DFT results

Task: estimate the hybrid DFT (HSE06) result for TaRhFe (P63/mmc).
Answer: wavenumber of the lowest-lying optical phonon at the Brillouin zone centre (negative if imaginary) 98.41 cm⁻¹

Q: What does DFT (r2SCAN) give for Ti2N2S (Cmc21) (uniaxial [001] strain of +2%, laterally clamped)?
A: The wavenumber of the lowest-lying optical phonon at the Brillouin zone centre (negative if imaginary) is 77.00 cm⁻¹, the ε∞ (isotropic average) is 7.118 and the directionally averaged long-wavelength refractive index is 2.668.

Task: estimate the hybrid DFT (HSE06) result for TiMo3B4 (Pmm2).
Answer: wavenumber of the lowest-lying optical phonon at the Brillouin zone centre (negative if imaginary) 164.0 cm⁻¹

Q: What does DFT (r2SCAN) give for SbNbO4 (Cmc21) (biaxial ε∥ = +1.6%, (001) plane)?
A: The wavenumber of the lowest-lying optical phonon at the Brillouin zone centre (negative if imaginary) is 49.63 cm⁻¹.

Task: estimate the DFT (PBEsol) result for L21 HfPd2In.
Answer: wavenumber of the lowest-lying optical phonon at the Brillouin zone centre (negative if imaginary) 91.91 cm⁻¹

Q: What does PET-OMat-S (machine-learned potential) give for Mn2CoZn (P4mm) (-0.75% biaxial strain in the (100) plane)?
A: The wavenumber of the lowest-lying optical phonon at the Brillouin zone centre (negative if imaginary) is 176.9 cm⁻¹.

Q: What does DFT (r2SCAN) give for SrBi2O6 (P-31m) (biaxial ε∥ = +4.5%, (10-10) plane)?
A: The wavenumber of the lowest-lying optical phonon at the Brillouin zone centre (negative if imaginary) is 77.26 cm⁻¹.

Task: estimate the DFT (PBEsol) result for Y2AuO2 (I4/mmm).
Answer: wavenumber of the lowest-lying optical phonon at the Brillouin zone centre (negative if imaginary) 53.95 cm⁻¹

Task: estimate the hybrid DFT (HSE06) result for ordered AlP0.75As0.25 (P-4m2) (biaxial ε∥ = +2%, (001) plane).
Answer: wavenumber of the lowest-lying optical phonon at the Brillouin zone centre (negative if imaginary) 105.1 cm⁻¹

Task: estimate the DFT (PBEsol) result for Ag2CdTiS2Te2 (Fmm2).
Answer: wavenumber of the lowest-lying optical phonon at the Brillouin zone centre (negative if imaginary) 29.93 cm⁻¹

Task: estimate the PET-OMAD-S (machine-learned potential) result for MgAg2Cu (I4/mmm) (biaxial ε∥ = -1.2%, (110) plane).
Answer: wavenumber of the lowest-lying optical phonon at the Brillouin zone centre (negative if imaginary) 97.12 cm⁻¹

Task: estimate the HSE12 result for ordered Mg0.2Zn0.8Se0.4Te0.6 (R3m) (under uniaxial strain of +2% in the [1-100] direction).
Answer: wavenumber of the lowest-lying optical phonon at the Brillouin zone centre (negative if imaginary) 29.03 cm⁻¹